First-principles data

Compound  Symmetry  Functional  Remark  net magnetic moment μ [Bohr magnetons per atom]
Be4PtIr4Ru  P4/mmm  PBEsol  -  0.00
PHClF  P-1  r2SCAN+D4  -  0.00
Au6CaP2  I4/mmm  r2SCAN+rVV10  -  0.00
Sr4LiB3N6  Im-3m  r²SCAN  -  0.00
PtPbF6  R-3m  PBE  -  0.00
AgCa2LiP2  Pnma  r²SCAN  -  0.00
cesium tetrafluoromanganate(II)  Pnma  r2SCAN+U  the magnetic order is undecided  0.00
A15 AlMo3  Pm-3n  PBE  -  0.00
cesium hexachlorozirconate  Fm-3m  HSEsol  -  0.00
Cs3Ta3O12B2  P31m  r²SCAN  -  0.00
TaBaS3  P63/mmc  r2SCAN+rVV10  -  0.00
Na11Te4F3  I4mm  r²SCAN  -  0.00